First-principles data

compound & symmetry & system & method & lowest optical phonon at the zone centre (negative if imaginary) [cm⁻¹] \\
\hline
CrRu2Zn & Fm-3m & pressurized to 10 GPa & PET-MAD-S 1.6 (machine-learned potential) & 152.1 \\
Pb3Sn2Se4Te & R3m & +4.5% shear deformation between [0001] and [1-100] & PBEsol & 21.11 \\